{"formula": "HfPtAl₅", "sg": "P4/mmm", "xc": "r²SCAN", "imaginary part of the dielectric constant due to interband transitions at 3 eV": 14, "imaginary part of the dielectric constant due to interband transitions at 5 eV": 9.8}
{"formula": "Li2SrP2O7", "sg": "R32", "xc": "r²SCAN", "average net Bader charge per Li atom [e]": 0.91, "average net Bader charge per Sr atom [e]": 1.71, "average net Bader charge per P atom [e]": 3.89, "average net Bader charge per O atom [e]": -1.62}